{"formula": "NbV3O8", "sg": "P2/m", "xc": "HSE06 hybrid DFT", "calculated band gap [eV]": 1.90}
{"formula": "chalcopyrite CuGaS2", "case": "Tm substitutional on Cu, in the growth that favours it most", "xc": "r2SCAN with HSE06 band edges", "remark": "further charges may be stable", "formation energy with Fermi level at valence band top (charge +2) [eV]": 0.58, "formation energy with Fermi level at valence band top (charge +1) [eV]": 2.30, "formation energy with Fermi level at valence band top (charge 0) [eV]": 3.71}
{"formula": "Pb2MgTeO6", "sg": "Fm-3m", "xc": "r2SCAN meta-GGA", "field gradient Vzz (Pb) [×10²¹ V/m²]": 0.00, "field gradient Vzz (Mg) [×10²¹ V/m²]": 0.00, "field gradient Vzz (Te) [×10²¹ V/m²]": 0.00, "field gradient Vzz (O) [×10²¹ V/m²]": 9.58, "field gradient's asymmetry (O)": 0.00, "quadrupole coupling size (O) [MHz]": 5.93}
{"formula": "ordered Sn0.5Ge0.5O2", "sg": "I-4", "xc": "r2SCAN meta-GGA", "bulk modulus [GPa]": 21}
{"formula": "Y4PTe3", "sg": "I4/mmm", "xc": "r2SCAN+rVV10", "wavelength (dip in reflectance) [nm]": 580, "reflectance (dip in reflectance) [%]": 13}
{"formula": "Sc5PdIn4", "sg": "P4/mmm", "xc": "r2SCAN meta-GGA", "shear modulus [GPa]": 35.5, "Young's modulus [GPa]": 92.4, "Poisson ratio": 0.30, "density [g/cm³]": 6.11, "hydrostatic bulk modulus [GPa]": 77.2, "universal anisotropy index": 1.5}
{"formula": "ScHfTe4", "sg": "P2/m", "xc": "r2SCAN+rVV10", "remark": "metallic, and in good metals electrons carry most of the heat", "bulk over shear modulus": 1.96, "longitudinal sound speed [km/s]": 2.75, "transverse sound speed [km/s]": 1.51, "mean sound speed [km/s]": 1.68, "Debye temperature [K]": 161, "minimum lattice thermal conductivity [W/(m K)]": 0.33}
{"formula": "Zn4(P2S6)3", "sg": "C2/m", "xc": "r2SCAN+rVV10", "shear modulus [GPa]": 9.1, "Young's modulus [GPa]": 23.6, "Poisson ratio": 0.30, "density [g/cm³]": 2.72, "hydrostatic bulk modulus [GPa]": 17.9, "universal anisotropy index": 7.2}
{"formula": "η-Ti3NiAl2O", "xc": "r2SCAN meta-GGA", "plasma frequency [eV]": 1.77, "rms Fermi velocity [×10⁵ m/s]": 1.72, "resistivity times mean free path [×10⁻¹⁶ Ω m²]": 28.9}
{"formula": "Ag6As2O6SeS", "sg": "R3", "xc": "r2SCAN meta-GGA", "volume [Å³ per atom]": 17.5}
{"formula": "YSc2Ge", "sg": "Pnma", "case": "no spin", "xc": "r2SCAN meta-GGA", "formation energy [eV per atom]": -0.55}
{"formula": "Sn9W4Se4S19", "sg": "P3", "xc": "HSE06 with spin-orbit coupling", "band gap with spin-orbit coupling in HSE06 [eV]": 0.53, "spin splitting at the valence edge in HSE06 [meV]": 495, "spin splitting at the conduction edge in HSE06 [meV]": 0.000, "linear coefficient of the conduction edge's spin splitting in HSE06 [eV Å]": 0.04, "share of Rashba's pattern in the conduction edge's spins in HSE06 [%]": 0.00, "valley splitting of the valence edge in HSE06 [meV]": 495}
{"formula": "Pt3Si", "sg": "I4/mcm", "xc": "r2SCAN meta-GGA", "formation energy [eV per atom]": -0.49, "experimental value": "Pt3Si (phase not stated): formation enthalpy -210.9 kJ/mol"}
{"formula": "Ir3Bi2S2", "sg": "C2/m", "xc": "r2SCAN meta-GGA", "absorption of a small sphere in water (400 to 700 nm) [μm²/μm³]": 11, "absorption of a small sphere in water (700 to 1350 nm) [μm²/μm³]": 5.4}
{"formula": "Bi2Ir2O7", "sg": "Fd-3m", "xc": "r2SCAN meta-GGA", "field gradient's asymmetry (Bi)": 0.00}
{"formula": "HfZr2Ni2", "sg": "P4/mbm", "xc": "r2SCAN meta-GGA", "volume [Å³ per atom]": 17.5}
{"formula": "Y6FeBr10", "sg": "P-1", "xc": "HSE06 hybrid DFT", "sizes of the largest moments within atomic spheres (Fe) [μB]": 1.54, "sizes of the largest moments within atomic spheres (Y) [μB]": 0.19}
{"formula": "ZnP2S6", "sg": "C2/c", "case": "F on S's site, site 8f at 0.11 0.09 0.59, in the growth that favours it most", "xc": "r2SCAN with HSE06 band edges", "formation energy with Fermi level at valence band top (charge +1) [eV]": -0.62, "formation energy with Fermi level at valence band top (charge 0) [eV]": 1.40, "formation energy with Fermi level at valence band top (charge -1) [eV]": 2.97}
{"formula": "NiIn4", "sg": "Im-3m", "xc": "r2SCAN meta-GGA", "field gradient Vzz (Ni) [×10²¹ V/m²]": 0.00, "field gradient Vzz (In) [×10²¹ V/m²]": -15.9, "field gradient's asymmetry (In)": 0.00, "quadrupole coupling size (In) [MHz]": 296, "highest NQR line (In) [MHz]": 49.4}
{"formula": "Au3SnP7", "sg": "P21/m", "xc": "r2SCAN meta-GGA", "static dielectric constant": 21.0}
{"formula": "AgAlSe2", "sg": "P42/m", "case": "electrons", "xc": "r2SCAN with spin–orbit coupling", "Seebeck coefficient at 300 K (doping 1e+18 per cm³) [μV/K]": -447, "Seebeck coefficient at 300 K (doping 1e+19 per cm³) [μV/K]": -252, "Seebeck coefficient at 300 K (doping 1e+20 per cm³) [μV/K]": -86, "Seebeck coefficient at 300 K (doping 1e+21 per cm³) [μV/K]": -51}
{"formula": "ordered HfI0.5Cl0.5Br2", "sg": "Pm", "xc": "rev-vdW-DF2", "formation energy [eV per atom]": -1.60}
{"formula": "CaAg2HfF8", "sg": "Pmmm", "xc": "r2SCAN meta-GGA", "calculated least direct gap with spin-orbit coupling [eV]": 2.93}
{"formula": "LiPaSb2S6", "sg": "R3", "xc": "r2SCAN+rVV10 shifted to the HSE06 gap", "calculated onset above band gap [eV]": 0.05, "onset of direct absorption at 10 per μm [eV]": 2.62, "direct absorption at 589 nm [per μm]": 0.00, "efficiency of an ideal solar cell 0.5 μm thick by direct absorption [%]": 14.9}